DFT results

When Hf3Ta6Ge2C7 (space group P3m1, No. 156) is calculated with r2SCAN+rVV10, the conventional cell volume (Z = 1) is 233.6 Å³ and the volume per atom is 12.98 Å³.
When β-Na2S2 is calculated with r2SCAN meta-GGA, the conventional cell volume (Z = 2) is 175.8 Å³ and the volume per atom is 21.97 Å³.
When LuScN2 (space group R-3m, No. 166) is calculated with r2SCAN meta-GGA, the conventional cell volume (hexagonal axes, Z = 3) is 148.0 Å³ and the volume per atom is 12.33 Å³.
When TiVRu2 (space group Fm-3m, No. 225) is calculated with r2SCAN meta-GGA, the conventional cell volume (Z = 4) is 222.1 Å³.
We ran DFT (PBEsol) on Sr3Ca2Bi2O2 (space group P-4m2, No. 115) and found that its conventional cell volume is 236.9 Å³ and its number of formula units Z is 1.
We ran r2SCAN meta-GGA on Ta3C2S2 (space group P-3m1, No. 164) and found that its conventional cell volume is 110.3 Å³, its number of formula units Z is 1 and its volume per atom is 15.76 Å³.
When Ni4Pt2In2N (space group P4/mmm, No. 123) is calculated with r2SCAN meta-GGA, the conventional cell volume (Z = 1) is 117.5 Å³.
We ran r2SCANh on Sr7MgNb16O32 (space group Cm, No. 8) and found that its conventional cell volume (Z = 2) is 1468 Å³.
When MgPd2In (space group I4/mmm) is calculated with r2SCAN meta-GGA, the conventional cell volume (16 atoms) is 265.6 Å³.
We ran PET-OMat-S (machine-learned potential) on face-centered cubic Ir and found that its conventional cell volume (4 atoms) is 58.06 Å³.
We ran HSE06 hybrid DFT on Sn2Pb3Se6 (space group C2, No. 5) and found that its conventional cell volume (Z = 2) is 671.0 Å³ and its volume per atom is 30.50 Å³.
We ran DFT (PBEsol) on Ca2AuAs (space group R3m, No. 160) and found that its conventional cell volume (hexagonal axes, Z = 3) is 324.7 Å³.
We ran r2SCAN meta-GGA on GaPSSe3 (space group P1, No. 1) and found that its conventional cell volume (Z = 1) is 155.0 Å³ and its volume per atom is 25.84 Å³.
We ran PET-OMAD-S (machine-learned potential) on ilmenite-type ZnSiO3 (space group R-3, No. 148) and found that its conventional cell volume (hexagonal axes) is 270.3 Å³ and its number of formula units Z is 6.
We ran r2SCAN+rVV10 on C7H3F3O2 (space group P2_1/c, No. 14) and found that its conventional cell volume is 601.8 Å³ and its number of atoms in the cell is 60.
When V2CrNi (space group P4/mmm) is calculated with r2SCAN meta-GGA, the conventional cell volume is 49.48 Å³, the number of formula units Z is 1 and the volume per atom is 12.37 Å³.